Simulation summary

FeAlGe [P4/nmm] by HSE => unit cell volume (Z = 2) 83.75 Å³
SrScAg₅ [I-4m2] by r2SCAN+D3(BJ)-ATM => unit cell volume (14 atoms) 292.7 Å³, volume per atom 20.91 Å³
Ba₃Mg₂Cu₂As₄ [P-3m1] by r²SCAN => unit cell volume 285.0 Å³, number of formula units Z 1
Hf₂Fe₂IrRhIn₂ [P-4m2] by HSE12 => unit cell volume (8 atoms) 126.9 Å³
CdPdAu6 [I4/mmm] by MS-B86bl => unit cell volume 272.6 Å³, number of formula units Z 2, volume per atom 17.04 Å³
Sc3Zn4Si2 [P-62m] by r²SCAN => unit cell volume (9 atoms) 147.7 Å³
Ca3W2O9 [R-3m] by GGA-PBEsol => unit cell volume (hexagonal axes) 500.8 Å³, number of formula units Z 3
KBaBiCl₆ [P-31c] by r2SCAN+rVV10 => unit cell volume 596.5 Å³, number of formula units Z 2
Ba₂AuSi [R3m] by r²SCAN => unit cell volume (hexagonal axes) 475.5 Å³, number of formula units Z 3
GaB₂Sb₃ [Imm2] by r²SCAN => unit cell volume (Z = 2) 255.8 Å³
Ca4La4IrRu [I4/mmm] by r²SCAN => unit cell volume (Z = 2) 731.9 Å³
HgRhNiIn [F-43m] by r2SCAN+rVV10 => unit cell volume 251.3 Å³, number of atoms in the cell 16
wurtzite CdTe [P6₃mc] by MACE-MPA-0 (machine-learned potential) => unit cell volume (Z = 2) 147.4 Å³
La3Mg3Ir2Pt [P-62m] by r²SCAN => unit cell volume (9 atoms) 204.6 Å³, volume per atom 22.73 Å³
Li₄Ca₂MgSi₂N₆ [C2/m] by r²SCAN => unit cell volume (30 atoms) 320.4 Å³, volume per atom 10.68 Å³
GaAlPBi [Pmm2] by DFT-LDA => unit cell volume (Z = 1) 100.9 Å³
TbErH4 [P4/mmm] by r²SCAN => unit cell volume 68.64 Å³, number of atoms in the cell 6
Hf5Ta2C6O2 [P-3m1] by GGA-PBEsol => unit cell volume 187.5 Å³, number of formula units Z 1
Ag₂Zn₃SiAs₄ [Pmma] by r²SCAN => unit cell volume 1635 Å³, number of formula units Z 8, volume per atom 20.44 Å³
Ag15Ge2P15N32 [P1] by HSE => unit cell volume 713.6 Å³, number of atoms in the cell 64
SbP5 [Cm] by r2SCAN+D3(BJ) => unit cell volume 246.4 Å³, number of atoms in the cell 12, volume per atom 20.53 Å³
CsCl-type LuPd by rVV10 => unit cell volume (2 atoms) 41.40 Å³
ScZrGa [P4/nmm] by HSE => unit cell volume 124.0 Å³, number of atoms in the cell 6
MoRu₂Be₂₀ [Fd-3m] by r²SCAN => unit cell volume (184 atoms) 1763 Å³
TiOs₂Pb [Fm-3m] by HSE => unit cell volume 256.3 Å³, number of atoms in the cell 16
Mg₂PtAg [Pmmm] by GGA-PBEsol => unit cell volume 66.04 Å³, number of formula units Z 1
NbW₄Mo [C2/m] by vdW-DF2 => unit cell volume 207.8 Å³, number of formula units Z 2, volume per atom 17.32 Å³
WRu2Li [Fm-3m] by PET-OMAD-S (machine-learned potential) => unit cell volume 212.3 Å³, number of atoms in the cell 16, volume per atom 13.27 Å³
Sn₂P₂S₆ [P2₁/c] by r2SCAN+rVV10 => unit cell volume (20 atoms) 459.4 Å³
Y₈AsP₃Sb₄ [I4/mmm] by PBEsol+SOC => unit cell volume 819.4 Å³, number of formula units Z 2
BaLaS₂ [C2/m] by HSE => unit cell volume (8 atoms) 226.8 Å³
Rh₂AgGa₃ [P4/mmm] by HSE (remark: doubtful: it relaxed to a cell whose proportions differ from the given one's by over 8%) => unit cell volume (6 atoms) 89.17 Å³